1. V$_4$GeC$_2$ (space group Cmcm, orthorhombic): r²SCAN states at the Fermi level 0.59 per eV per atom
2. Ca$_4$LaAg$_2$ (space group P2$_1$/m, monoclinic): r²SCAN states at the Fermi level 0.83 per eV per atom
3. Sc$_2$Pt (space group Pnma, orthorhombic): r²SCAN states at the Fermi level 0.96 per eV per atom
4. Mg$_{16}$GaAl$_{12}$ (space group Cm, monoclinic): r²SCAN states at the Fermi level 0.35 per eV per atom